According to PBEsol, Ta<sub>3</sub>W in Cmmm has a calculated energy band gap of 0.00 eV.